Compound, Symmetry, Method, Result
VTiN2, No. 166, "r2SCAN, harmonic", "most imaginary phonon (negative, or 0 if there is none) by r2SCAN 0 cm⁻¹; top of the phonon spectrum by r2SCAN 637 cm⁻¹; mean phonon frequency by r2SCAN 394 cm⁻¹; ratio of the lowest phonon gap's upper edge to its lower (1 if there is no gap) by r2SCAN 1.22; zero-point energy by r2SCAN 73.2 meV per atom; vibrational entropy at 298 K by r2SCAN 62.4 J/(mol K)"
Zn4V3, No. 11, r²SCAN, cohesive energy 2.88 eV/atom; states at Fermi level 0.42 per eV per atom; unenhanced Sommerfeld coefficient 6.93 mJ/(mol K²); density 7.08 g/cm³
LaScAu, P4/nmm, r²SCAN, energy above hull 0.0 meV/atom; cohesive energy 4.48 eV/atom; states at Fermi level 0.88 per eV per atom; unenhanced Sommerfeld coefficient 6.18 mJ/(mol K²); density 7.95 g/cm³; formation energy with spin-orbit coupling -0.730 eV/atom
PdAuCa2, No. 123, PET-OMAD-S (machine-learned potential), lowest optical phonon at the zone centre (negative if imaginary) 24.10 cm⁻¹; mean linear thermal expansion coefficient at 300 K 19.86 10⁻⁶/K; mean Grüneisen parameter at 300 K 1.869; heat capacity at constant pressure at 300 K 99.84 J/(mol K); entropy at 298.15 K 179.72 J/(mol K)